Simulation summary

MgLaCuAu (space group R3m)
functional: r2SCAN
unit cell volume (hexagonal axes, 12 atoms): 267.7 Å³

C3 Ti2 W1 (space group Amm2)
functional: PET-OMat-S (machine-learned potential)
cell volume V (12 atoms): 127.8 Å³

sinoite (disilicon dinitride oxide)
functional: r2SCAN
unit cell volume (Z = 4): 237.4 Å³
volume per atom: 11.87 Å³

Al5 In1 P3 Sb3 (space group P3m1)
functional: LDA
cell volume V (Z = 1): 297.0 Å³

Ge5 Pb3 (space group P3m1)
functional: SevenNet-l3i5 (machine-learned potential)
remark: doubtful: it relaxed to a cell whose proportions differ from the given one's by over 8%
cell volume V (8 atoms): 239.8 Å³
volume per atom: 29.98 Å³

Cu2CdGeSe3Te (space group Cm)
functional: PBEsol
unit cell volume: 383.0 Å³
number of formula units Z: 2

Cu1 In1 Te3 Ti1 (space group P2_1/m)
functional: r2SCAN
unit cell volume (Z = 2): 323.5 Å³

Ba3 I4 O2 Sr1 (space group Cm)
functional: PBE+D3
volume of the conventional unit cell: 683.3 Å³
number of atoms in the cell: 20
volume per atom: 34.16 Å³